Q: What does r2SCAN give for cubic Lu2Rh6B (space group Fm-3m)?
A: The magnetic moment is 0.00 μB per formula unit.

Task: estimate the r2SCAN result for durangite (NaAl(AsO4)F).
Answer: magnetic moment 0.00 μB per formula unit

Task: estimate the r2SCAN result for BaInI3 (space group Pnma).
Answer: magnetic moment 0.00 μB per formula unit

Q: What does r²SCAN+rVV10 give for monoclinic Ta3Ni7 (space group C2/m)?
A: The magnetic moment is 0.00 μB per formula unit.

Q: What does PBEsol give for tetragonal CoNi3 (space group I4/mmm)?
A: The magnetic moment is 3.62 μB per formula unit.

Task: estimate the r2SCAN result for Y2SbVO7 (space group Imma).
Answer: magnetic moment 0.00 μB per formula unit

Q: What does r²SCAN+rVV10 give for monoclinic Rb3LiPu2S6 (space group C2/m)?
A: The magnetic moment is 8.00 μB per formula unit.

Task: estimate the PBE result for cubic Laves phase SmRu2 (remark: 4f moments left out).
Answer: magnetic moment 0.00 μB per formula unit

Task: estimate the r2SCAN result for cubic YNi7O12 (space group Im-3).
Answer: magnetic moment 7.0 μB per formula unit

Task: estimate the r2SCAN result for LaF3 (space group P63/mmc).
Answer: magnetic moment 0.00 μB per formula unit

Task: estimate the r2SCAN result for Zr2TiPd3 (space group Imma).
Answer: magnetic moment 0.00 μB per formula unit

Task: estimate the r²SCAN+rVV10 result for tetragonal MnCoSe2 (space group P-4m2) (remark: doubtful: it relaxed to a cell whose proportions differ from the given one's by over 8%; other calculations of this phase find no net moment).
Answer: magnetic moment 7.29 μB per formula unit

Task: estimate the MS2 result for orthorhombic CaMg2VO4 (space group Cmmm) (remark: not the ground state).
Answer: magnetic moment 3.00 μB per formula unit

Q: What does r²SCAN+rVV10 give for tetragonal Cs2NiI2Br4 (space group I4/mmm)?
A: The magnetic moment is 0.00 μB per formula unit.

Q: What does LDA give for hexagonal MoPI (space group P-6m2) (remark: another spin order may be lower)?
A: The magnetic moment is 0.99 μB per formula unit.

Q: What does PBEsol give for Mn4Fe3Al (space group Immm) (remark: doubtful; other calculations of this phase find no net moment)?
A: The magnetic moment is 6.95 μB per formula unit.

Q: What does r2SCAN give for Fe2PtNi3 (space group P4/mmm) (remark: another spin order may be lower)?
A: The magnetic moment is 7.99 μB per formula unit.

Task: estimate the r²SCAN+rVV10 result for monoclinic CuPtCl6 (space group C2/m).
Answer: magnetic moment 0.00 μB per formula unit

Task: estimate the r²SCANh result for orthorhombic La3GaO6 (space group Cmc21).
Answer: magnetic moment 0.00 μB per formula unit

Task: estimate the HSE06 result for CuNbO3 (space group Cmcm).
Answer: magnetic moment 0.00 μB per formula unit

Q: What does HSE06 give for rhombohedral KMn15S15Cl (space group R3m)?
A: The magnetic moment is 5.00 μB per formula unit.

Q: What does r2SCAN give for monoclinic HgPd2F6 (space group P21/m)?
A: The magnetic moment is 0.00 μB per formula unit.

Task: estimate the r2SCAN result for tetragonal WZnAl2 (space group I-4m2).
Answer: magnetic moment 0.00 μB per formula unit

Q: What does HSE06 give for Cs2La3Bi3F20 (space group Fmm2)?
A: The magnetic moment is 0.00 μB per formula unit.

Task: estimate the PBEsol result for tetragonal VZr2N3 (space group I4/mmm) (remark: not the ground state).
Answer: magnetic moment 1.12 μB per formula unit

Task: estimate the r2SCAN result for triclinic MnGa2S3O (space group P1) (remark: another spin order may be lower).
Answer: magnetic moment 5.00 μB per formula unit

Task: estimate the PBE result for tetragonal Ta2WTe (space group P4/nmm).
Answer: magnetic moment 0.00 μB per formula unit

Task: estimate the r²SCAN+rVV10 result for cubic Ba2PdAg (space group Fm-3m).
Answer: magnetic moment 0.00 μB per formula unit

Q: What does r2SCAN give for FeCo3 (space group P63/mmc)?
A: The magnetic moment is 8.22 μB per formula unit.

Q: What does revTPSS give for orthorhombic CeTe3 (space group Cmcm) (remark: in its own antiferromagnetic order)?
A: The magnetic moment is 0.00 μB per formula unit.

Q: What does r2SCAN give for tetragonal Tl2PbSe3 (space group I4/mmm)?
A: The magnetic moment is 0.00 μB per formula unit.

Task: estimate the TASK result for MnInGaTe4 (space group I-4) (remark: not the ground state).
Answer: magnetic moment 5.00 μB per formula unit